| Compound | Space group | Method | Elastic modulus c11 [GPa] | Elastic modulus c12 [GPa] | Elastic modulus c13 [GPa] | Elastic modulus c33 [GPa] | Elastic modulus c44 [GPa] | Elastic modulus c66 [GPa] |
|---|---|---|---|---|---|---|---|---|
| tetragonal Zr₅IrZn₄ | P4/mmm | r²SCAN | 158 | 120 | 109 | 154 | 60.0 | 73.3 |
| tetragonal Y₄PtAg₃ | P4/mmm | r²SCAN | 121 | 63.1 | 64.0 | 112 | 33.5 | 33.5 |